Computed values

[r2SCAN meta-GGA] orthorhombic MoO6W (Pma2, No. 28): cell volume V = 225.0 Å³, number of formula units Z = 2
[r2SCAN meta-GGA] cubic O8SnZr3 (Pm-3m, No. 221): cell volume V = 131.8 Å³, number of formula units Z = 1
[r2SCAN meta-GGA] W2OsB2 (Pnnm): cell volume V = 223.2 Å³, number of formula units Z = 4
[r2SCAN meta-GGA] monoclinic CoGa5LaNi (C2, No. 5): cell volume V = 269.0 Å³, number of atoms in the cell = 16